First-principles data

* AlAg6 [No. 148]: r2SCAN meta-GGA resistivity times mean free path along worst axis 11.0 ×10⁻¹⁶ Ω m²
* Fe2Co3Ni4 [C2/m]: r2SCAN meta-GGA formation energy -0.05 eV/atom
* AgCrP2S6 [C2/c]: r2SCAN+rVV10 barrier to sliding 1.63 meV/Å², barrier to sliding, at the harder gap if there are two 1.63 meV/Å²
* NbLi2CsS4 [No. 121]: r2SCAN+rVV10 electron mass (in the ab plane) 2.3 m_e, electron mass (along c) 0.96 m_e